r2SCAN+U and HSE06 run on MnTaWO6 (P4_2nm) finished: frequency of the highest polar LO mode = 863 cm-1
r2SCAN run on NaAgF4 (I4/mcm) finished: ratio of bulk modulus to shear modulus = 1.86, longitudinal wave speed cL = 4.08 km/s, shear-wave speed cs = 2.28 km/s, average sound speed v_avg = 2.54 km/s, characteristic Debye temperature Θ = 320 K, minimum lattice thermal conductivity κ_min = 0.86 W/(m K)
r2SCAN+rVV10 run on RaSn2O2(OH)2 (P2_1/m) finished: me* (3° from a*) = 0.59 m_0, electron m* at 3° relative to the c axis = 1.0 m_0, effective electron mass in the b direction = 1.1 m_0
AMSET without the carriers' screening of phonons (r2SCAN's bands fitted to HSE06's, with spin-orbit coupling) run on SrSn2O3 (Pnma) finished: ratio of POP to total scattering rate for holes in the pristine crystal at T = 600 K = 95 %, AMSET p-type PF_best/PF_worst at 600 K and the optimal doping for the best axis = 7.7, p-type PF_max (AMSET, best axis, 600 K) = 6.2 μW/(cm K²), σ (p = 10¹⁹ cm⁻³, 600 K, AMSET) = 9 S/cm, AMSET carrier mobility at a p-type doping level of 10¹⁹ cm⁻³ and T = 600 K = 5 cm2/V·s
r2SCAN run on Sr2MgAg4Al3 (P-4m2) finished: electric field gradient Vzz at Sr = 1.60 ×10²¹ V/m², EFG asymmetry (Sr) = 0.29, absolute value of the nuclear quadrupole coupling constant of strontium = 11.8 MHz, highest NQR transition frequency for Sr = 1.95 MHz, electric field gradient Vzz at Mg = 0.79 ×10²¹ V/m², EFG asymmetry (Mg) = 0.00
r2SCAN+rVV10 run on Ba2Pd4Bi3Sb (P-4m2) finished: ħω_p (intraband, unscreened) = 3.72 eV, lowest of the three principal unscreened plasma energies = 1.70 eV, position of the lowest plasmon resonance = 10.82 eV, LSPR quality factor −ε′/ε″ (λ = 633 nm) = 0.53, solar energy absorption of an opaque layer = 43 %, visible light transmission (VLT) through a 10 nm film = 55 %
r2SCAN with HSE06 band edges run on La3Cu3Sb4 (I-43d), Tb_La center, defect formation energy minimized over growth conditions finished: charge-state 0 formation energy (EF at the VB maximum) = 0.18 eV
r2SCAN+SOC run on BaSc2S4 (Pnma), holes in the valence band finished: Seebeck coefficient (1e+18 cm⁻³ doping, 300 K) = 498 uV/K, Seebeck coefficient (1e+19 cm⁻³ doping, 300 K) = 303 uV/K, Seebeck coefficient (1e+20 cm⁻³ doping, 300 K) = 133 uV/K, Seebeck coefficient (1e+21 cm⁻³ doping, 300 K) = 48 uV/K
r2SCAN with HSE06 band edges run on Mg2Pt3O8 (C2/m), Mg on Pt's site, site 2a at 0 0 0, in equilibrium with the phases into which the crystal would decompose finished: defect formation energy at mid-gap = 0.32 eV
r2SCAN run on Sr2Pd2Sn (Fdd2), Mössbauer hyperfine parameters of 119Sn finished: isomer shift at Sn nuclei (CaSnO3 or SnO2 standard) = 1.67 mm/s, quadrupole splitting (QS) at the Sn site = 0.33 mm/s, electric field gradient Vzz at Sn = -3.70 ×10²¹ V/m², EFG asymmetry (Sn) = 0.73
r2SCAN run on Ni3Ir (Pmmn) finished: average volume per atom = 11.6 Å^3/atom
r2SCAN+rVV10 with HSE06 band edges run on M′-fergusonite-structured YTaO4 (−111)–Co (0001) interface finished: n-SBH = 1.85 eV
vdW-DF3-opt1 run on Cd4AgAl3 (P4/mmm) finished: ΔHf = 0.09 eV atom⁻¹
r2SCAN run on RbTl2Zn2F7 (I4/mmm) finished: m* of holes parallel to the (001) plane = 1.4 m_0, hole effective mass along the c axis = 21 m_0
r2SCAN run on Fe2Pt (Pnma) finished: net magnetization = 1.84 T, spin polarisation at the Fermi level = -50 %
r2SCAN run on (01-12) Bi6ZrO12 surface (R-3), top layer Bi, then 2 O finished: Δz of surface Bi (positive away from the slab center) = -0.19 Å
r2SCAN run on CaZn4Ga3 (P4/mmm) finished: electric field gradient Vzz at Ca = 1.23 ×10²¹ V/m², EFG asymmetry (Ca) = 0.00, absolute value of the nuclear quadrupole coupling constant of calcium = 1.21 MHz, highest NQR transition frequency for Ca = 0.260 MHz, electric field gradient Vzz at Zn = -1.00 ×10²¹ V/m², EFG asymmetry (Zn) = 0.74
r2SCAN+rVV10 run on Cs2Ce2HfSe6 (C2/m) finished: formation energy relative to the convex hull = 23 meV/atom, cohesive energy (E_coh) = 4.89 eV atom⁻¹, density = 5.16 g cm⁻³, formation energy per atom including spin-orbit coupling = -1.874 eV atom⁻¹
r2SCAN run on Ba7Ca3 (Amm2) finished: density = 3.05 g cm⁻³
r2SCAN+rVV10 run on La4Pd3Sb8 (P-4m2) finished: ΔHf = -0.99 eV atom⁻¹
r2SCAN run on Ti2NiZn (P4mm) finished: minimum nickel–zinc bond distance d_min = 2.53 Å, minimum titanium–nickel bond distance d_min = 2.56 Å, minimum titanium–zinc bond distance d_min = 2.73 Å
r2SCAN run on Ni2In-type calcium fluoride (remark: has imaginary modes) finished: largest imaginary phonon frequency = -194 cm-1, maximum phonon wavenumber = 542 cm-1, maximum longitudinal phonon frequency at the Gamma point = 542 cm-1; vs experimental value: CaF2 (fluorite, Fm-3m): zone-centre LO phonon 463 cm⁻¹ (298 K)
r2SCAN run on Rb2KZn2F7 (I4/mmm) finished: formation energy relative to the convex hull = 0.0 meV/atom, cohesive energy (E_coh) = 3.80 eV atom⁻¹, density = 4.32 g cm⁻³
r2SCAN run on UScPt6 (P4/mmm) finished: bulk resistivity times mean free path along the axis where the product is largest = 29.7 ×10⁻¹⁶ Ω m²